DFT results

Q: What does DFT-r2SCAN give for a He interstitial in Co4Th7Ge3Si6 (P-6)?
A: The He binding energy (one added atom) is -0.84 eV, the volume occupied by a single inserted He atom is 4.0 Å³ and the change in total magnetization of the cell upon insertion of one He atom is 0.04 μB.